Computed values

At the MACE-MPA-0 (machine-learned potential) level, Ag2Mn2TiSe6 (P-31m) shows a lowest optical phonon at the zone centre (negative if imaginary) of 38.70 cm⁻¹.
At the r2SCAN with HSE06 band edges level, a Co dopant on a Ga site (CoGa) in chalcopyrite Ga0.5Al0.5P (in the growth that favours it most) shows a formation energy with Fermi level in mid gap of 1.42 eV.